- Ta4ZnPbC2 (P-6m2, #187): PET-OMAD-S (machine-learned potential) ΔH_f -0.3 eV per atom
- Np2N3 (Ia-3, #206): r²SCAN abs. cross section per particle volume (small sphere in water, 400–700 nm) 10 μm²/μm³, abs. cross section per particle volume (small sphere in water, 700–1350 nm) 7.5 μm²/μm³
- C5H5ClN2 (P21/c, #14): r2SCAN+rVV10 average Bader charge of C 0.35 e, average Bader charge of H 0.23 e, average Bader charge of N -1.31 e, average Bader charge of Cl -0.26 e
- Hf3TaB4 (Pm, #6): r²SCAN interband contribution to ε_2 at 0.5 eV 30, interband contribution to ε_2 at 0.75 eV 14, interband contribution to ε_2 at 1 eV 11, interband contribution to ε_2 at 1.25 eV 9.9, interband contribution to ε_2 at 1.5 eV 11, interband contribution to ε_2 at 2 eV 15
- SrCaAuP (F-43m, #216): r²SCAN energy offset between the first and second valence bands 1.13 eV
- Ba8In8O19 (Cm, #8), F dopant on an O site, Wyckoff position 4b at (0.28, 0.39, 0.22): r2SCAN with HSE06 band edges (remark: further charges may be stable) ε(+1/−1) − E_v 2.15 eV, E_c − ε(+1/−1) 0.36 eV
- RuPt4 (R-3m, #166): GGA-PBEsol single-crystal elastic constant C33 459.8 GPa, single-crystal elastic constant C44 79.78 GPa, isotropic Poisson ratio (VRH) 0.352, longitudinal sound speed in the polycrystalline material 4.639 km s⁻¹, S-wave velocity of the polycrystalline material 2.218 km s⁻¹, elastic Debye temperature θ_D 303.3 K
- Na2In2GeSe6 (Cc, #9): r2SCAN+rVV10 electron DOS effective mass 0.35 m_e, effective DOS N_c (T = 300 K) 5.2e+18 per cm³, energy separation between the two lowest conduction bands 0.28 eV, hole effective mass m_h* 1.4 m_e, effective hole mass for density of states calculations 3.9 m_e, N_V (300 K) 1.9e+20 per cm³